DFT results

Calculations on NiSO (R3m) with DFT-LDA yield a unit cell volume (hexagonal axes) of 110.5 Å³, a number of atoms in the cell of 9 and a volume per atom of 12.28 Å³.
With vdW-DF3-opt2, we obtain for half-Heusler HfPdSn (F-43m) a unit cell volume (Z = 4) of 251.5 Å³ and a volume per atom of 20.96 Å³.
Calculations on LiNi$_{2}$F$_{5}$ (P-1) with GGA-PBE yield a unit cell volume of 179.0 Å³, a number of formula units Z of 2 and a volume per atom of 11.19 Å³.
With r²SCAN, we obtain for NbWCo$_{2}$ (P4/nmm) a unit cell volume of 337.2 Å³ and a number of atoms in the cell of 24.
With vdW-DF, we obtain for PtPdSi$_{2}$ (Pmn2$_{1}$) a unit cell volume of 129.1 Å³, a number of atoms in the cell of 8 and a volume per atom of 16.14 Å³.
Calculations on PdTl2F5 (P4/mmm) with r²SCAN yield a unit cell volume (Z = 1) of 151.2 Å³ and a volume per atom of 18.90 Å³.
Calculations on wurtzite indium antimonide with DFT-LDA yield a unit cell volume of 133.7 Å³, a number of formula units Z of 2 and a volume per atom of 33.41 Å³.
With r²SCAN, we obtain for SrGaN (P4/nmm) a unit cell volume of 112.5 Å³ and a number of atoms in the cell of 6.
Calculations on RuCoNi$_{2}$Al$_{4}$ (R-3m) with GGA-PBE yield a unit cell volume (hexagonal axes) of 297.9 Å³ and a number of atoms in the cell of 24.
With WC, we obtain for CdIn$_{2}$SiAs$_{4}$ (I-42m) a unit cell volume (16 atoms) of 413.9 Å³ and a volume per atom of 25.87 Å³.
With SevenNet-0 (machine-learned potential), we obtain for Cu$_{6}$MoO$_{8}$ (Pm-3) a unit cell volume of 169.9 Å³ and a number of formula units Z of 1.
With GGA-PBEsol, we obtain for vacancy-ordered double perovskite cesium hexachlorostannate a unit cell volume of 1108 Å³ and a number of atoms in the cell of 36.
Calculations on NbSi$_{3}$C$_{4}$ (P3m1) with GGA-PBE yield a unit cell volume of 181.9 Å³ and a number of formula units Z of 2.
With r2SCAN+rVV10, we obtain for Ga$_{2}$GeSb (P3m1) a unit cell volume (Z = 20) of 2018 Å³.
With r²SCAN, we obtain for LiCu3ZrTe4 (P-43m) a unit cell volume of 235.7 Å³ and a number of formula units Z of 1.
With GGA-PBE, we obtain for Ga$_{4}$AlSb$_{5}$ (Imm2) a unit cell volume of 601.9 Å³ and a number of atoms in the cell of 20.
With r²SCAN, we obtain for alpha-strontium germanate a unit cell volume (60 atoms) of 958.8 Å³.
With r²SCAN, we obtain for Pd$_{2}$Pb (Pnma) a unit cell volume (12 atoms) of 219.5 Å³.
With GGA-PBE, we obtain for CoNi$_{2}$WO$_{6}$ (R3) a unit cell volume (hexagonal axes, Z = 3) of 313.9 Å³.
With GFN1-xTB (tight binding), we obtain for SnGeSiC$_{7}$ (Cm) a unit cell volume (20 atoms) of 186.9 Å³.
Calculations on MgTlO$_{6}$Br (P312) with GGA-PBEsol yield a unit cell volume (Z = 1) of 104.5 Å³.
With PET-OMAD-S (machine-learned potential), we obtain for BaCu2S2 (P-3m1) a unit cell volume of 96.61 Å³ and a number of atoms in the cell of 5.
With GGA-PBEsol, we obtain for Lu$_{2}$ZnGe$_{2}$ (Immm) a unit cell volume (Z = 2) of 193.4 Å³.
Calculations on ZrSn$_{2}$S$_{3}$Se$_{3}$ (R3) with r2SCAN+rVV10 yield a unit cell volume (hexagonal axes, Z = 3) of 675.6 Å³.